| formula | symmetry | theory | HSE06 single-axis weight of the spin polarisation at the bottom of the conduction band [%] | HSE06 spin splitting at the conduction band minimum [meV] | E_g (HSE06+SOC) [eV] | VBM spin splitting (HSE06) [meV] | HSE06 linear spin-splitting constant α_CBM [eV Å] | overall single-axis fraction of the CBM spin texture (HSE06) [%] |
|---|---|---|---|---|---|---|---|---|
| SnP₂Se₆ | R3, rhombohedral | HSE06 with spin-orbit coupling | 43 | 0.000 | 1.17 | 31 | 0.24 | 43 |